Calculations on orthorhombic ZnNa2Ge [Cmcm, #63] with HSE06+SOC yield a undoped Seebeck coefficient (300 K) of -24 μV/K, a undoped Seebeck coefficient (600 K) of -35 μV/K and a undoped Seebeck coefficient (900 K) of -45 μV/K.

Calculations on monoclinic PdCuRbSe5 [P2_1/m, #11] with r²SCAN+SOC (remark: The undoped crystal's own electrons and holes change the coefficient by 10 μV/K or more up to 10¹⁸ per cm³ at 900 K, and the second set's often at heavier doping and lower temperature too. Those values hang on the gap, and on giving electrons and holes the same relaxation time. r2SCAN usually makes a gap too narrow. HSE06 gives these bands a gap of 1.75 eV) yield a undoped Seebeck coefficient (best conducting, 600 K) of -397 μV/K, a undoped Seebeck coefficient (best conducting, 900 K) of -340 μV/K, a undoped Seebeck coefficient (second, 600 K) of 117 μV/K, a undoped Seebeck coefficient (second, 900 K) of 95 μV/K, a undoped Seebeck coefficient (third, 600 K) of 542 μV/K and a undoped Seebeck coefficient (third, 900 K) of 196 μV/K.

Calculations on orthorhombic HfGeTe4 [Cmc2_1, #36] with r²SCAN+SOC (remark: The undoped crystal's own electrons and holes change the coefficient by 10 μV/K or more up to 10¹⁸ per cm³ at 600 K and up to 10¹⁹ at 900 K, and the second set's often at heavier doping and lower temperature too. Those values hang on the gap, and on giving electrons and holes the same relaxation time. r2SCAN usually makes a gap too narrow. HSE06 gives these bands a gap of 0.64 eV) yield a undoped Seebeck coefficient (c, 300 K) of 204 μV/K and a undoped Seebeck coefficient (c, 600 K) of 97 μV/K.

Calculations on tetragonal TaP (tantalum phosphide) [I4_1md, #109] with HSE06+SOC yield a undoped Seebeck coefficient (a, 300 K) of 1 μV/K, a undoped Seebeck coefficient (a, 600 K) of -5 μV/K, a undoped Seebeck coefficient (a, 900 K) of -13 μV/K, a undoped Seebeck coefficient (c, 300 K) of -10 μV/K, a undoped Seebeck coefficient (c, 600 K) of -47 μV/K and a undoped Seebeck coefficient (c, 900 K) of -57 μV/K.

Calculations on Au2P3 [C2/m] with HSE06+SOC yield a undoped Seebeck coefficient (third, 300 K) of 25 μV/K, a undoped Seebeck coefficient (third, 600 K) of -7 μV/K and a undoped Seebeck coefficient (third, 900 K) of -41 μV/K.

Calculations on orthorhombic Cu2SO4 (copper(I) sulfate) [Fddd, #70] with r²SCAN+SOC yield a undoped Seebeck coefficient (900 K) of -613 μV/K.

With HSE06+SOC, we obtain for orthorhombic ordered Hg0.5Zn0.5S [Pmn2_1, #31] a undoped Seebeck coefficient (900 K) of -541 μV/K.

Calculations on orthorhombic ordered W0.5Mo0.5Se2 [Cmm2, #35] with HSE06+SOC yield a undoped Seebeck coefficient (a, 900 K) of 17 μV/K, a undoped Seebeck coefficient (b, 900 K) of -298 μV/K and a undoped Seebeck coefficient (c, 900 K) of -10 μV/K.

Calculations on Ba8Bi4OF2 [I4/mmm] with r²SCAN+SOC (remark: The undoped crystal's own electrons and holes change the coefficient by 10 μV/K or more up to 10¹⁹ per cm³ at 300 K, up to 10¹⁹ at 600 K and up to 10²⁰ at 900 K, and the second set's often at heavier doping and lower temperature too. Those values hang on the gap, and on giving electrons and holes the same relaxation time. r2SCAN usually makes a gap too narrow. HSE06 gives these bands a gap of 0.38 eV) yield a undoped Seebeck coefficient (300 K) of 70 μV/K, a undoped Seebeck coefficient (600 K) of 58 μV/K and a undoped Seebeck coefficient (900 K) of 42 μV/K.

Calculations on orthorhombic OsTe2 (osmium ditelluride) [Pnnm, #58] with HSE06+SOC yield a undoped Seebeck coefficient (a, 600 K) of -13 μV/K, a undoped Seebeck coefficient (a, 900 K) of -89 μV/K, a undoped Seebeck coefficient (b, 600 K) of -44 μV/K, a undoped Seebeck coefficient (b, 900 K) of 18 μV/K, a undoped Seebeck coefficient (c, 600 K) of -169 μV/K and a undoped Seebeck coefficient (c, 900 K) of -163 μV/K.

Calculations on orthorhombic InZnON [Pmc2_1, #26] with r²SCAN+SOC (remark: The undoped crystal's own electrons and holes change the coefficient by 10 μV/K or more up to 10¹⁸ per cm³ at 300 K, up to 10¹⁹ at 600 K and up to 10²⁰ at 900 K, and the second set's often at heavier doping and lower temperature too. Those values, of which some even have their sign reversed, hang on the gap, and on giving electrons and holes the same relaxation time. r2SCAN usually makes a gap too narrow. HSE06 gives these bands a gap of 1.10 eV) yield a undoped Seebeck coefficient (c, 300 K) of -281 μV/K, a undoped Seebeck coefficient (c, 600 K) of -169 μV/K and a undoped Seebeck coefficient (c, 900 K) of -145 μV/K.

Calculations on tetragonal InPt2Zr2Sb [I-42d, #122] with r²SCAN+SOC (remark: The undoped crystal's own electrons and holes change the coefficient by 10 μV/K or more up to 10¹⁹ per cm³ at 900 K, and the second set's often at heavier doping and lower temperature too. Those values hang on the gap, and on giving electrons and holes the same relaxation time. HSE06 gives these bands a gap of 1.16 eV) yield a undoped Seebeck coefficient (a, 600 K) of -5 μV/K, a undoped Seebeck coefficient (a, 900 K) of -78 μV/K, a undoped Seebeck coefficient (c, 600 K) of -158 μV/K and a undoped Seebeck coefficient (c, 900 K) of -164 μV/K.

With r²SCAN+SOC, we obtain for trigonal Zn2Ba2O2TeSe [P3m1, #156] a undoped Seebeck coefficient (a, 600 K) of -240 μV/K, a undoped Seebeck coefficient (a, 900 K) of -223 μV/K, a undoped Seebeck coefficient (c, 600 K) of -1121 μV/K and a undoped Seebeck coefficient (c, 900 K) of -769 μV/K.

With HSE06+SOC, we obtain for tetragonal In2CdSiAs4 [I-42m, #121] a undoped Seebeck coefficient (a, 600 K) of -606 μV/K, a undoped Seebeck coefficient (a, 900 K) of -399 μV/K, a undoped Seebeck coefficient (c, 600 K) of -562 μV/K and a undoped Seebeck coefficient (c, 900 K) of -359 μV/K.

With HSE06+SOC, we obtain for monoclinic CdCu2GeSe2S2 [C2, #5] a undoped Seebeck coefficient (600 K) of -618 μV/K and a undoped Seebeck coefficient (900 K) of -400 μV/K.

With HSE06+SOC, we obtain for trigonal ordered CdTe0.5Se0.5 [P3m1, #156] a undoped Seebeck coefficient (600 K) of -389 μV/K and a undoped Seebeck coefficient (900 K) of -286 μV/K.